First-principles data

[r2SCAN with HSE06 band edges] defect chalcopyrite zinc gallium sulfide, S_Zn, in the growth that favours it most (remark: further charges may be stable): formation energy with Fermi level in mid gap = 1.93 eV
[r2SCAN+rVV10 with HSE06 band edges] Ge2Sb2Se5 [P-3m1], Se vacancy, site 2d at 1/3 2/3 0.41, in the growth that favours it most (remark: further charges may be stable): formation energy with Fermi level in mid gap = 0.81 eV